Simulation summary

Within DFT-HSE06, Hf7O8N4 (P1) is found to have a calculated E_g^dir of 4.69 eV.